First-principles data

[TASK] W2TiS5Te (space group Cm), +0.5% biaxial strain in the (001) plane: calculated band gap = 0.5 eV
[r2SCAN with HSE06 band edges] lanthanum zirconate (space group C2/m, monoclinic), Mg on the La site (Mg_{La}), under the most favorable growth conditions for the defect: formation energy with Fermi level at valence band top (charge +2) = 1.56 eV, formation energy with Fermi level at valence band top (charge 0) = 2.90 eV, formation energy with Fermi level at valence band top (charge -1) = 4.16 eV
[DFT (r2SCAN)] Zr(AsO4)F (space group C2/m, monoclinic), T = 600 K: frequency below which heat is carried in 100 nm grains (50%) = 79 cm-1, frequency below which heat is carried in 100 nm grains (90%) = 429 cm-1
[DFT (r2SCAN)] silver bismuth sulfide (space group C2/c, monoclinic): energy above hull = 10 meV/atom, cohesive energy = 3.07 eV/atom, density = 6.70 g/cm³, formation energy with spin-orbit coupling = -0.241 eV/atom; vs measured: AgBiS2 (matildite, P-3m1): density 6.9 g/cm³ (specific gravity of mineral); AgBiS2 (phase not stated): formation enthalpy -118.6 kJ/mol (298 K, EMF)